Simulation summary

Formula	Case	Method	H adsorption energy (HSE06+D4) [eV]	Adsorption energy E_ads of CH3 calculated using HSE06 with the D4 dispersion correction [eV]	ΔΔE_ads(H − CH3) with the D4-corrected HSE06 hybrid functional [eV]
pyrophanite (MnTiO3)	(0001) face	the study of adsorption in HSE06+D4 (starting from r2SCAN's structures)	0.84	1.24	-0.39